DFT results

LDA against the same mixture relaxed again run on Ir2Er6CaPo2 (Imm2), compare: mixture finished: LDA energy relative to the mixture of competing phases = 62 meV/atom
LDA against the same mixture run on Bi2IrRhTi2 (P-4m2), compare: mixture finished: LDA energy relative to the mixture of competing phases = 62 meV/atom
LDA against the same mixture run on MgCu2O4 (Fd-3m), compare: mixture finished: LDA energy relative to the mixture of competing phases = 144 meV/atom
LDA against the same mixture run on Sn2Cu2Ba (C2/m), compare: mixture finished: LDA energy relative to the mixture of competing phases = 10 meV/atom
LDA against the same mixture run on Ac2Ba3Sb2Se3 (R3m), compare: mixture finished: LDA energy relative to the mixture of competing phases = 42 meV/atom
LDA against the same mixture run on Ga2Mg2Lu (I4/mmm), compare: mixture finished: LDA energy relative to the mixture of competing phases = 62 meV/atom